DFT results

Q: What does r2SCAN-L give for HfNi3Si4 in No. 6?
A: The unit cell volume (8 atoms) is 109.7 Å³.

Q: What does MACE-MPA-0 (machine-learned potential) give for CuGe2P3 in No. 8?
A: The unit cell volume is 229.7 Å³ and the number of atoms in the cell is 12.

Task: estimate the hybrid DFT (HSE06) result for CdZn2Ga in No. 123.
Answer: unit cell volume (Z = 1) 73.02 Å³

Q: What does DFT (PBEsol) give for K2SnSeTe in P21/m?
A: The unit cell volume (Z = 2) is 382.2 Å³.

Task: estimate the HSE06+D3 result for C2H6Cd in No. 14.
Answer: unit cell volume 390.9 Å³ and number of atoms in the cell 36

Q: What does DFT (r2SCAN) give for LiLaGe in P63/mmc?
A: The unit cell volume (Z = 2) is 141.7 Å³ and the volume per atom is 23.61 Å³.

Task: estimate the DFT (r2SCAN) result for LiMgGa in No. 129.
Answer: unit cell volume 110.1 Å³, number of formula units Z 2 and volume per atom 18.35 Å³

Q: What does DFT (r2SCAN) give for Mn2Be6SnAs6 in No. 162?
A: The unit cell volume (15 atoms) is 248.1 Å³.